Task: estimate the DFT-r2SCAN result for Mg₂CrTi₃S₈ (space group No. 166).
Answer: conventional cell volume (hexagonal axes, 42 atoms) 825.7 Å³

Task: estimate the r2SCANh result for Ag₂ZnSiO₄ (space group No. 7).
Answer: cell volume V 206.9 Å³ and number of atoms in the cell 16

Task: estimate the DFT-PBEsol result for LuFeGe2 (space group Cmcm).
Answer: unit cell volume (16 atoms) 269.9 Å³ and volume per atom 16.87 Å³

Task: estimate the DFT-PBEsol result for PdNiSi4 (space group R-3m).
Answer: unit cell volume (hexagonal axes, Z = 3) 260.9 Å³ and volume per atom 14.49 Å³